## Mn₃Co₆Sn₂As (space group I4/mmm)
r²SCAN results
cell volume (Z = 2): 304.1 Å³

## CsVBr₃ (space group P6₃/mmc)
PBE results
cell volume: 332.1 Å³
number of atoms in the cell: 10

## lithium hexafluoroarsenate (LiAsF₆) (space group R3̄m)
r²SCAN results
cell volume (hexagonal axes, 24 atoms): 351.8 Å³

## Pt₄NiHg (space group P4/mmm)
MACE-MPA-0 (machine-learned potential) results
cell volume (6 atoms): 94.46 Å³

## SmAu3Al7 (space group R-3c)
r²SCAN results
cell volume (hexagonal axes, 66 atoms): 1191 Å³

## CsRbSr₂F₆ (space group Fm3̄m)
r²SCAN results
cell volume: 854.8 Å³
number of formula units Z: 4
volume per atom: 21.37 Å³

## niobium monoselenide (NbSe) (space group P6₃/mmc)
PBEsol results
cell volume (Z = 2): 69.04 Å³

## cubic PbTiO3 (space group Pm-3m)
PBEsol results
cell volume: 59.99 Å³
number of atoms in the cell: 5

## LiInSe2 (space group R-3m)
CHGNet 0.3.0 (machine-learned potential) results
cell volume (hexagonal axes): 264.3 Å³
number of atoms in the cell: 12

## Fe₃AsO₆ (space group R3)
r2SCAN+U results
cell volume (hexagonal axes): 406.5 Å³
number of atoms in the cell: 30

## Ga₃Al₃N₅P (space group Pmm2)
SevenNet-0 (machine-learned potential) results
cell volume (12 atoms): 150.9 Å³

## Mg2SnGeN4 (space group Pc)
PBE results
cell volume: 210.8 Å³
number of formula units Z: 2